Computed values

r2SCAN run on Ga₂AlAs₃ in I-4m2, no. 119 (remark: without LO-TO splitting) finished: maximum zone-center phonon frequency (no LO-TO splitting) = 381 cm-1
r2SCAN with HSE06 band edges run on calcium oxalate in Pmna, no. 53, point defect Cl_{O}, 4h position, fractional coordinates 0, 0.47, 0.18, optimal growth conditions for forming this defect finished: E_f(q = 0, EF = E_VBM) = 2.09 eV, E_f(q = -1, EF = E_VBM) = 6.86 eV
r2SCAN with HSE06 band edges run on aluminum nitride in F-43m, no. 216, point defect V_{N} finished: PL FWHM (300 K, electron capture, initial charge +2) = 0.65 eV
r2SCAN run on Hf3CP in Cmcm finished: plasma energy ħω_p = 3.35 eV, root-mean-square Fermi velocity = 4.53 ×10⁵ m/s, ρ0λ product = 20.6 ×10⁻¹⁶ Ω m², minimum plasma frequency = 2.88 eV, maximum plasma frequency = 4.12 eV, resistivity–mean free path product along the best axis = 14.1 ×10⁻¹⁶ Ω m²
r2SCAN + spin-orbit coupling run on Ba3Nb6Si4O26 in P-62m, electrons finished: S (600 K, doping 1e+18 cm⁻³) = -678 uV/K, S (600 K, doping 1e+19 cm⁻³) = -479 uV/K, S (600 K, doping 1e+20 cm⁻³) = -280 uV/K, S (600 K, doping 1e+21 cm⁻³) = -80 uV/K
r2SCAN run on WMnPt₆ in P4/mmm, no. 123 finished: bulk elastic modulus = 252 GPa
PBEsol run on AgPtCuAl in Pmmm finished: average volume per atom = 14 A^3/atom
r2SCAN run on Sr2P4O12·6H2O in P-1 finished: H–O nearest-neighbor distance = 0.97 angstrom, P–O nearest-neighbor distance = 1.48 angstrom, Sr–O nearest-neighbor distance = 2.51 angstrom
r2SCAN run on Zr₃CuC in Cmcm, no. 63 finished: D(EF) = 0.49 per eV per atom
HSE06 run on GeSi3 in C2/m finished: mass density = 3.141 g/cm3, average nearest-neighbor distance ⟨dNN⟩ = 2.363 angstrom, a = 12.88 angstrom, lattice parameter b = 3.888 angstrom, lattice constant c = 6.726 angstrom, conventional unit cell angle β = 100.0 °
r2SCAN+rVV10 run on AgSO₄·H₂O in P-1, no. 2 finished: average phonon frequency of the Ag atoms = 133 cm-1, average phonon frequency of the H atoms = 1677 cm-1, average phonon frequency of the S atoms = 649 cm-1, average phonon frequency of the O atoms = 484 cm-1
HSE06 run on LiBiMnF₆ in P-31c, no. 163 finished: calculated Eg^dir = 5.07 eV, calculated band gap with SOC = 3.91 eV
r2SCAN+U run on NaTiVCl₆ in C2/c, no. 15 finished: net magnetization = 0.22 T
r2SCAN shifted to the HSE06 gap run on CsRbTiO₃ in C2/c, no. 15 finished: refractive index na at 589 nm = 1.79, n(589 nm, E ⊥ ab) = 1.89, n (E ∥ b, λ = 589 nm) = 1.89
r2SCAN with HSE06 band edges run on skutterudite iridium triarsenide, point defect Ge_{As}, optimal growth conditions for forming the defect (remark: Its formation energy is below zero at every Fermi level, so either the crystal takes up this defect in bulk, or a competing phase that would limit it isn't listed) finished: E_f(q = 0, EF = E_VBM) = -0.22 eV, E_f(q = -1, EF = E_VBM) = -0.21 eV
r2SCAN run on CsNaAc2O4 in Cmcm finished: absolute value of the nuclear quadrupole coupling constant of sodium = 4.60 MHz, highest Na NQR frequency = 2.45 MHz, principal EFG component Vzz at the Ac site = 22.8 ×10²¹ V/m², ηQ(Ac) = 0.47
r2SCAN+rVV10 run on Fr₂BiH in I4mm, no. 107 finished: mass density = 5.36 g/cm3, formation energy with respect to competing phases = 35 meV per atom
HSE06 run on Ba₂GeO₂S₂(010) surface in P2₁/m, no. 11, slab thickness = 12.2 Å finished: calculated band-gap energy = 4.4 eV
r2SCAN run on NiCuSn4 in P4/mmm finished: calculated band-gap energy = 0.0 eV
r2SCAN run on Pd3Cu2Ag in P4/mmm (remark: metallic, and in good metals electrons carry most of the heat) finished: κel at 300 K from the Wiedemann–Franz relation = 190 W/(m K), Pugh ratio (K/G) = 4.04, speed of longitudinal sound waves = 4.43 km/s, S-wave velocity VS = 1.91 km/s, average speed of sound = 2.16 km/s, Debye temperature TD = 266 K, κL,min = 0.78 W/(m K)
r2SCAN run on CoNi2 in P-3m1, (01-12) surface finished: E_vac − EF = 4.7 eV
r2SCAN run on PdTeI in P4₂/mmc, no. 131 finished: unscreened plasma energy ħω_pl = 3.9 eV, square root of the mean-square Fermi velocity = 0.85 ×10⁶ m/s, Allen–Dynes logarithmically averaged phonon energy = 6.7 meV, ħω̄_2 = 8.7 meV, EPC constant λ × second moment of the phonon energy ⟨ω²⟩ = 45 meV², phonon energy at which the cumulative electron-phonon coupling λ(ω) reaches half its total = 6.3 meV
HSE12 run on CsRb3Gd4Te8 in R-3m finished: stiffness matrix element C33 = 49.05 GPa, stiffness matrix element C44 = 17.99 GPa, max. atomic spin moment ms = 7.076 μB, Hill-averaged Poisson ratio = 0.249, polycrystalline longitudinal sound velocity = 3.060 km/s, polycrystalline shear wave velocity = 1.770 km/s
r2SCAN+rVV10 run on LaMg₃Bi₃ in R-3, no. 148, electron self-trapping (remark: no self-trapped carrier was found) finished: E_trap = 0.00 eV